Simulation summary

Formula & Symmetry & Theory & 450 nm reflectance [%] & 550 nm reflectance [%] & 633 nm reflectance [%] & 650 nm reflectance [%] \\
\hline
Ca2 Pd3 Sc1 & P4/mmm, no. 123 & DFT-r2SCAN & 44 & 57 & 70 & 71 \\
Ir1 Mn3 V4 & Pmmm, no. 47 & DFT-r2SCAN & 50 & 50 & 54 & 55 \\
Pd6 Sb1 Sn1 Te1 & I4mm, no. 107 & DFT-r2SCAN & 60 & 64 & 67 & 67 \\
Al4 Ga2 Sr1 & Cmmm, no. 65 & DFT-r2SCAN & 72 & 68 & 65 & 65 \\
Ga4 Mg3 Rh2 & C2/m, no. 12 & DFT-r2SCAN & 47 & 50 & 53 & 54 \\
In2 Mg1 Y3 & P4/mmm, no. 123 & DFT-r2SCAN & 59 & 57 & 61 & 62 \\
PuS & R-3m & DFT-r2SCAN & 28 & 47 & 58 & 57 \\
Au4 Ba1 In1 & C2/m, no. 12 & DFT-r2SCAN & 56 & 62 & 67 & 68 \\
Y2MgPd2 & Immm & DFT-r2SCAN & 37 & 55 & 62 & 62 \\
Sb6 Sc5 Y1 & C2/m, no. 12 & r2SCAN+rVV10 & 43 & 43 & 44 & 44 \\
MoZn13 & C2/m & DFT-r2SCAN & 60 & 58 & 58 & 58 \\
Ag2 Si4 Sr3 & C2/m, no. 12 & DFT-r2SCAN & 41 & 36 & 40 & 40 \\
Al3 Nb12 Sb1 & Pmmm, no. 47 & DFT-r2SCAN & 55 & 58 & 59 & 58 \\
Pt1 Ru2 Sc4 Sn1 & R-3m, no. 166 & DFT-r2SCAN & 40 & 39 & 42 & 44 \\
Np1 Si1 & Cmcm, no. 63 & DFT-r2SCAN & 46 & 45 & 46 & 46 \\
Cu3 Ge1 Ta2 & P63/mmc, no. 194 & DFT-r2SCAN & 47 & 50 & 56 & 57 \\
P1 Ru1 Y1 & P-62m, no. 189 & DFT-r2SCAN & 44 & 44 & 46 & 46 \\
Cu1 Ir4 P3 Y2 & P-4m2, no. 115 & DFT-r2SCAN & 49 & 49 & 47 & 47 \\
PdSe2S2 & P-1 & DFT-r2SCAN & 38 & 42 & 50 & 52 \\
Au1 Na1 P1 & C2/m, no. 12 & DFT-r2SCAN & 37 & 37 & 38 & 37 \\
As1 C2 S3 Sc6 & C2/m, no. 12 & DFT-r2SCAN & 33 & 38 & 37 & 36 \\
O4 Rh1 V1 & Cmmm, no. 65 & DFT-r2SCAN & 31 & 36 & 39 & 38 \\
Mo1 Ru1 Ti6 & I4/mmm, no. 139 & DFT-r2SCAN & 53 & 56 & 56 & 55 \\
Hf2CuAuGa2 & P3m1 & DFT-r2SCAN & 47 & 51 & 53 & 54 \\
C36 Laves phase MgNi2 & - & DFT-r2SCAN & 57 & 63 & 66 & 66 \\
Hf2 Pd3 Sc1 & P4/mmm, no. 123 & DFT-r2SCAN & 21 & 50 & 62 & 64 \\
Sc3InAl2 & P4/mmm & DFT-r2SCAN & 49 & 48 & 51 & 51 \\
Y3CS2 & C2/m & DFT-r2SCAN & 26 & 24 & 17 & 15 \\
Os1 Tb3 & Pnma, no. 62 & DFT-r2SCAN & 54 & 53 & 52 & 52 \\
Cu2 Ni4 Si7 & C2/m, no. 12 & DFT-r2SCAN & 50 & 50 & 47 & 47 \\
ScCuAuGa & F-43m & DFT-r2SCAN & 46 & 60 & 69 & 68 \\
Ca2Pt4Si3As & P-4m2 & DFT-r2SCAN & 50 & 56 & 64 & 65 \\